Calculated properties

Compound; Symmetry; Theory; Result
ordered In0.25Ga0.25Al0.5N; R3m, no. 160; PBEsol; "unit cell volume (hexagonal axes) 285.4 Å³; number of atoms in the cell 24; volume per atom 11.89 Å³"
cubic ruthenium diselenide; -; B3LYP; "unit cell volume 222.0 Å³; number of atoms in the cell 12"
AlSiO3; P-31m; PBEsol; cell volume (Z = 2) 108.1 Å³
LaHf2TaO8; P2, no. 3; r2SCAN; "volume of the unit cell 156.4 Å³; number of formula units Z 1"